Simulation summary

compound  symmetry  method  result
La2CCl2  P-3m1  rVV10  unit cell volume 131.3 Å³; number of formula units Z 1
matlockite-type PbBrF  -  HSE06+D3  unit-cell volume 129.4 Å³; number of formula units Z 2
ordered In0.75Ga0.25P0.25As0.75  R3m  BLYP  cell volume V (hexagonal axes) 706.5 Å³; number of atoms in the cell 24
InBaCsTe3  Cmcm  GGA-PBE  cell volume V (Z = 4) 1141 Å³
BiO  C2/m  r2SCAN+rVV10  unit cell volume 183.4 Å³; number of formula units Z 4
Ag3AsS4  Pmn21  GGA-PBEsol  conventional cell volume (Z = 2) 347.8 Å³
MnPtSe4  C2/m  r2SCAN+rVV10  volume of the conventional unit cell 254.4 Å³; number of formula units Z 2
BiPTa2O4Se4  Cm  GGA-PBEsol  unit cell volume (Z = 2) 488.6 Å³; volume per atom 20.36 Å³
Ga2La2I  P63/mmc  GGA-PBE  cell volume V 285.7 Å³; number of formula units Z 2; volume per atom 28.57 Å³
MoVInF6  Ima2  r²SCAN  unit cell volume (Z = 4) 633.2 Å³
Si2CO6  C222  MACE-MPA-0 (machine-learned potential)  volume of the conventional unit cell (18 atoms) 212.9 Å³; volume per atom 11.83 Å³
Al4Ni3Ru  P4/mmm  GGA-PBEsol  unit cell volume (Z = 1) 96.92 Å³